Crystal; Symmetry; Case; Theory; Static refractive index in the independent-particle approximation; Zero-frequency birefringence at the independent-particle level
Ba₃ZnTiWO₉; P3m1; gap: own, wavelength: 589, thickness: 500; r²SCAN with independent particles and r²SCANh's gap, at long wavelengths; 2.168; 0.034